Computed values

YAu on 4H-SiC(0001) | DFT (r2SCAN) | interface energy per unit area: 1.28 J/m2
3C-SiC(100)–ZrPt3 interface | DFT (r2SCAN) | interface energy per unit area: 1.14 J/m2